Task: estimate the PBE+U result for Li2VCrO4 (C2/c).
Answer: unit cell volume 299.8 Å³, number of formula units Z 4 and volume per atom 9.370 Å³

Task: estimate the OFR2 result for Cd4Te2SSe (Cm).
Answer: unit cell volume 482.6 Å³, number of formula units Z 2 and volume per atom 30.16 Å³

Q: What does r2SCAN give for Ga2AlCrS6 (C2/c)?
A: The unit cell volume is 755.6 Å³, the number of formula units Z is 4 and the volume per atom is 18.89 Å³.

Q: What does PET-MAD-S 1.6 (machine-learned potential) give for Cs3RhF6 (Fm-3m)?
A: The unit cell volume (40 atoms) is 854.7 Å³.

Task: estimate the TM result for CaOs2Al3 (P4/mmm).
Answer: unit cell volume (6 atoms) 97.84 Å³ and volume per atom 16.31 Å³

Q: What does PET-OMat-S (machine-learned potential) give for Nb4CrFe3 (P4/mmm)?
A: The unit cell volume (8 atoms) is 116.8 Å³.

Q: What does r2SCAN give for NaRh5P3 (Cmcm)?
A: The unit cell volume is 563.0 Å³ and the number of atoms in the cell is 36.

Task: estimate the r2SCAN result for CaAuTlIn (Pmma).
Answer: unit cell volume 393.9 Å³ and number of atoms in the cell 16

Task: estimate the r2SCAN+rVV10 result for TaPt2S2Se4 (P3m1).
Answer: unit cell volume (9 atoms) 192.4 Å³

Q: What does PBE give for Zr2Ag (I4/mmm)?
A: The unit cell volume (6 atoms) is 128.3 Å³ and the volume per atom is 21.38 Å³.

Q: What does r2SCAN-L give for SnSe (P63/mmc)?
A: The unit cell volume is 112.1 Å³ and the number of formula units Z is 2.

Q: What does r2SCAN give for Cd4HgO5 (I4/m)?
A: The unit cell volume is 269.1 Å³ and the number of formula units Z is 2.

Task: estimate the PET-OMAD-S (machine-learned potential) result for BaAg2Te2 (I4/mmm).
Answer: unit cell volume 279.8 Å³, number of atoms in the cell 10 and volume per atom 27.98 Å³

Q: What does EAM (force field) give for NiCu3Al (R3m)?
A: The unit cell volume (hexagonal axes, 15 atoms) is 188.6 Å³ and the volume per atom is 12.58 Å³.

Task: estimate the r2SCAN+SOC result for SrPdIn (P-6m2).
Answer: unit cell volume 82.25 Å³, number of formula units Z 1 and volume per atom 27.42 Å³

Task: estimate the PBEsol result for BaPbN2C2S2Cl2 (Pm).
Answer: unit cell volume 213.6 Å³ and number of atoms in the cell 10

Q: What does rev-vdW-DF2 give for SnGeTe2 (Pmn21)?
A: The unit cell volume is 239.8 Å³ and the number of formula units Z is 2.

Task: estimate the r2SCAN result for Ag2ZnSiSe4 (Pc).
Answer: unit cell volume 387.1 Å³, number of atoms in the cell 16 and volume per atom 24.19 Å³

Q: What does mBEEF give for ScCdPt4 (F-43m)?
A: The unit cell volume is 404.3 Å³, the number of formula units Z is 4 and the volume per atom is 16.85 Å³.

Q: What does r2SCAN give for BaMg2PtAg (I4mm)?
A: The unit cell volume (10 atoms) is 245.2 Å³.

Q: What does HSE06 give for calcite CaCO3 (R-3c)?
A: The unit cell volume (hexagonal axes, Z = 6) is 372.0 Å³.

Task: estimate the HSE12s result for Si3CGe2 (I-4m2).
Answer: unit cell volume (12 atoms) 203.8 Å³

Task: estimate the r2SCAN result for In6P2As3Sb (Cm).
Answer: unit cell volume 685.5 Å³ and number of formula units Z 2

Task: estimate the SCAN result for VFeP (F-43m).
Answer: unit cell volume 149.2 Å³ and number of formula units Z 4